First-principles data

At the rigid-ion Morse (force field) level, B3 zinc oxide shows a unit cell volume (Z = 4) of 93.25 Å³.

According to r²SCAN, VPdAl2 (space group No. 123) has a unit cell volume of 57.84 Å³ and a number of atoms in the cell of 4.

At the r²SCAN level, Sm2Co3Ga9 (space group Cmcm) shows a conventional cell volume of 880.9 Å³, a number of atoms in the cell of 56 and a volume per atom of 15.73 Å³.

According to GGA-PBEsol, Ag2TaNbO6 (space group C2) has a volume of the unit cell of 320.9 Å³, a number of atoms in the cell of 20 and a volume per atom of 16.05 Å³.

At the HSE level, Ti4C2SnPb (space group No. 10) shows a cell volume V (Z = 1) of 121.4 Å³.

According to r²SCAN, Sc4Se2S (space group Cmmm) has a unit cell volume (Z = 2) of 296.4 Å³.

At the r²SCAN level, Sc3InAl2N6 (space group No. 38) shows a volume of the unit cell of 299.1 Å³ and a number of formula units Z of 2.

At the vdW-DF-cx level, TaNbS4 (space group P-6m2) shows a unit cell volume of 114.1 Å³ and a number of formula units Z of 1.

According to vdW-DF-cx, titanium tetrachloride (space group No. 13) has a unit cell volume (Z = 2) of 246.6 Å³ and a volume per atom of 24.66 Å³.

At the GGA-PBEsol level, W2Si3C5 (space group No. 160) shows a unit cell volume (hexagonal axes, 30 atoms) of 336.6 Å³ and a volume per atom of 11.22 Å³.

At the r²SCAN level, ordered InAs0.5Sb0.5 (space group No. 160) shows a volume of the unit cell (hexagonal axes) of 763.4 Å³, a number of atoms in the cell of 24 and a volume per atom of 31.81 Å³.

According to PET-OMat-S (machine-learned potential), HfTiW2Si4 (space group No. 47) has a volume of the unit cell of 122.4 Å³ and a number of atoms in the cell of 8.

At the r²SCAN level, CsLi2(OH)3 (space group P21/m) shows a volume of the unit cell of 204.1 Å³ and a number of atoms in the cell of 18.

According to LDA, ZrTe2 (space group P63/mmc) has a cell volume V of 170.9 Å³ and a number of atoms in the cell of 6.

According to HSE, WV2 (space group No. 141) has a cell volume of 166.6 Å³ and a number of formula units Z of 4.

According to r²SCAN, ZnNiSb2 (space group No. 164) has a volume of the conventional unit cell of 78.70 Å³ and a number of formula units Z of 1.

According to optB86b-vdW, CoAgSn8 (space group No. 21) has a conventional cell volume (Z = 2) of 479.8 Å³.

At the HSE level, Pt4Cu (space group I4/m) shows a volume of the unit cell of 145.9 Å³, a number of formula units Z of 2 and a volume per atom of 14.59 Å³.

At the r²SCAN+rVV10 level, C13H14ClN3O3 (space group No. 2) shows a unit-cell volume of 621.5 Å³ and a number of formula units Z of 2.

According to r²SCAN, Pd2GaAl (space group No. 4) has a cell volume V of 116.3 Å³ and a number of formula units Z of 2.

At the HSE level, K2SiP2 (space group Ibam) shows a volume of the unit cell (20 atoms) of 546.0 Å³ and a volume per atom of 27.30 Å³.

At the r²SCAN level, GeSi5C2 (space group P3m1) shows a unit cell volume (8 atoms) of 120.5 Å³.

At the PET-OMAD-S (machine-learned potential) level, Rb2TeCl2Br4 (space group I4/m) shows a conventional cell volume (Z = 2) of 591.5 Å³ and a volume per atom of 32.86 Å³.

According to r²SCAN+rVV10, LaBiO2Te (space group No. 63) has a cell volume of 421.6 Å³ and a number of formula units Z of 4.